Al1 B1 N1 P1 (space group P3m1); DFT (PBEsol); lowest optical phonon at the zone centre (negative if imaginary) 178.3 cm⁻¹
Ga1 N3 Sc1 Y1 (space group P3m1); DFT (PBEsol); lowest optical phonon at the zone centre (negative if imaginary) 94.18 cm⁻¹; mean electronic relative permittivity 9.777; long-wavelength refractive index (mean over directions) 3.127
fluorite HfH2 (space group Fm-3m); PET-OMat-S (machine-learned potential); lowest optical phonon at the zone centre (negative if imaginary) 1002 cm⁻¹
α-titanium (space group P63/mmc), +0.8% biaxial strain in the (0001) plane; MEAM (force field); lowest optical phonon at the zone centre (negative if imaginary) 172.6 cm⁻¹
TiRuNiAl (space group P4mm); DFT (PBEsol); lowest optical phonon at the zone centre (negative if imaginary) 170.9 cm⁻¹; resistivity from phonons at 300 K (in the basal plane) 15.97 μΩ cm; resistivity from phonons at 300 K (along c) 45.02 μΩ cm; electron-phonon coupling constant λ 0.253; electrons' mean free path at 300 K 15.47 nm
MgZnSe2 (space group R3m); DFT (PBE); lowest optical phonon at the zone centre (negative if imaginary) 53.81 cm⁻¹
cubic niobium monocarbide, +0.8% biaxial strain in the (111) plane; r2SCAN meta-GGA; lowest optical phonon at the zone centre (negative if imaginary) 498.3 cm⁻¹
C2 Si1 W1 (space group R3m); PET-OMat-S (machine-learned potential); lowest optical phonon at the zone centre (negative if imaginary) 145.9 cm⁻¹
TaNb2 (space group I4/mmm); DFT (PBEsol); lowest optical phonon at the zone centre (negative if imaginary) 152.4 cm⁻¹; resistivity from phonons at 300 K (in the basal plane) 16.75 μΩ cm; resistivity from phonons at 300 K (along c) 20.26 μΩ cm; electron-phonon coupling constant λ 1.130; electrons' mean free path at 300 K 2.889 nm
O3-NaRhO2 (space group R-3m); DFT (PBEsol); lowest optical phonon at the zone centre (negative if imaginary) 174.7 cm⁻¹; mean lattice thermal conductivity at 300 K 36.75 W/(m K); lattice thermal conductivity across the c axis at 300 K 51.15 W/(m K); lattice thermal conductivity along the c axis at 300 K 7.957 W/(m K); mean lattice thermal conductivity at 300 K with a single isotope of each element 36.80 W/(m K)
C4 Si3 W1 (space group P3m1); GFN1-xTB (tight binding); lowest optical phonon at the zone centre (negative if imaginary) 82.01 cm⁻¹
Al1 Ga1 N3 Sc1 (space group P3m1); DFT-LDA; lowest optical phonon at the zone centre (negative if imaginary) 152.9 cm⁻¹